{"formula": "AgAuCuPSe4", "sg": "I-4", "xc": "GGA-PBEsol", "volume of the unit cell (16 atoms) [Å³]": 360.7}
{"formula": "KN2O2Zr3", "sg": "P6_3mc, #186", "xc": "GGA-PBEsol", "volume of the unit cell [Å³]": 205.1, "number of formula units Z": 2}
{"formula": "AgTe3", "sg": "Im-3m, #229", "xc": "r2SCAN+D4", "volume of the unit cell (Z = 2) [Å³]": 224.5}
{"formula": "GaPdY", "sg": "P-62m, #189", "xc": "r²SCAN", "volume of the unit cell (9 atoms) [Å³]": 176.2}